DFT results

hybrid DFT (HSE06) run on ZnIrKH6 in P312 finished: calculated least direct gap = 4.53 eV, calculated band gap with spin-orbit coupling = 3.57 eV, calculated least direct gap with spin-orbit coupling = 4.07 eV
hybrid DFT (HSE06) run on Cd3Si2Se6 in P-31c finished: calculated least direct gap = 1.82 eV, calculated band gap with spin-orbit coupling = 1.58 eV
hybrid DFT (HSE06) run on IrIn2MgO6 in R3 finished: calculated least direct gap = 1.65 eV
hybrid DFT (HSE06) run on Zr3Ba2S8 in C2/m finished: calculated least direct gap = 2.52 eV, calculated band gap with spin-orbit coupling = 2.37 eV
hybrid DFT (HSE06) run on strontium molybdate in P21/c finished: calculated least direct gap = 5.79 eV, calculated band gap with spin-orbit coupling = 5.75 eV
hybrid DFT (HSE06) run on AmS2Cl2 in C2/m finished: calculated least direct gap = 0.74 eV
hybrid DFT (HSE06) run on MoAlSr2O6 in I4/mmm finished: calculated least direct gap = 1.31 eV
hybrid DFT (HSE06) run on Cu3Na3As2 in R-3m finished: calculated least direct gap = 1.21 eV, calculated band gap with spin-orbit coupling = 0.88 eV
hybrid DFT (HSE06) run on MnCuSrS3 in P21/m finished: calculated least direct gap = 0.28 eV
r²SCAN+U run on Fe4PbSr6O10Br4Cl2 in Pmm2 finished: calculated least direct gap = 2.38 eV, calculated band gap with spin-orbit coupling = 2.29 eV
hybrid DFT (HSE06) run on TiCrF6 in C2/m finished: calculated least direct gap = 2.51 eV
hybrid DFT (HSE06) run on TaBiSr2O6 in P4mm finished: calculated least direct gap = 3.32 eV, calculated band gap with spin-orbit coupling = 2.19 eV, calculated least direct gap with spin-orbit coupling = 2.32 eV
r²SCAN+rVV10 run on SbTeCl in P3m1 finished: calculated least direct gap = 1.20 eV, calculated band gap with spin-orbit coupling = 0.95 eV
hybrid DFT (HSE06) run on NpLa2CaN4 in Fmm2 finished: calculated least direct gap = 1.33 eV
r²SCAN+rVV10 run on KNpTe2 in R-3m finished: calculated least direct gap = 0.88 eV, calculated band gap with spin-orbit coupling = 0.33 eV
hybrid DFT (HSE06) run on rubidium lithium molybdate in Cc finished: calculated least direct gap = 6.16 eV, calculated band gap with spin-orbit coupling = 6.13 eV
hybrid DFT (HSE06) run on Cs2S2O6 in P63mc finished: calculated least direct gap = 6.95 eV, calculated band gap with spin-orbit coupling = 6.95 eV
hybrid DFT (HSE06) run on CrFeCs2S4 in Fddd finished: calculated least direct gap = 2.04 eV
hybrid DFT (HSE06) run on V2BaOTe2 in P4/mmm finished: calculated least direct gap = 0.88 eV
hybrid DFT (HSE06) run on AlGa2LaS6 in C2/c finished: calculated least direct gap = 3.35 eV, calculated band gap with spin-orbit coupling = 3.23 eV
hybrid DFT (HSE06) run on Tl2AgICl4 in P2/m finished: calculated least direct gap = 2.64 eV, calculated band gap with spin-orbit coupling = 2.29 eV, calculated least direct gap with spin-orbit coupling = 2.57 eV
hybrid DFT (HSE06) run on PbCuO2Cl in Cmcm finished: calculated least direct gap = 2.03 eV, calculated band gap with spin-orbit coupling = 1.75 eV, calculated least direct gap with spin-orbit coupling = 1.97 eV
hybrid DFT (HSE06) run on MoK2I2Cl4 in C2/m finished: calculated least direct gap = 1.27 eV
r²SCAN+rVV10 run on AlTl4Br3Cl4 in P63 finished: calculated least direct gap = 2.70 eV
hybrid DFT (HSE06) run on KCu7CdO2(SeO3)2Cl9 in C2/m finished: calculated least direct gap = 3.01 eV
hybrid DFT (HSE06) run on Cr2MgRaO8 in P-3m1 finished: calculated least direct gap = 4.00 eV, calculated band gap with spin-orbit coupling = 4.00 eV, calculated least direct gap with spin-orbit coupling = 4.00 eV
hybrid DFT (HSE06) run on AcK2RbF6 in C2/m finished: calculated least direct gap = 7.40 eV, calculated band gap with spin-orbit coupling = 7.17 eV, calculated least direct gap with spin-orbit coupling = 7.17 eV
r²SCAN+rVV10 run on KRb3O2 in C2/m finished: calculated least direct gap = 2.02 eV
r²SCAN+U+rVV10 run on MnKCsI4 in P21/m finished: calculated least direct gap = 3.85 eV, calculated band gap with spin-orbit coupling = 3.62 eV
hybrid DFT (HSE06) run on SnSrTeO6 in P-31c finished: calculated least direct gap = 4.71 eV, calculated band gap with spin-orbit coupling = 4.62 eV, calculated least direct gap with spin-orbit coupling = 4.71 eV
hybrid DFT (HSE06) run on AlBeNa4Si4O12Cl in I-4 finished: calculated least direct gap = 6.54 eV, calculated band gap with spin-orbit coupling = 6.44 eV
hybrid DFT (HSE06) run on CrMn3LiO8 in R3m finished: calculated least direct gap = 2.59 eV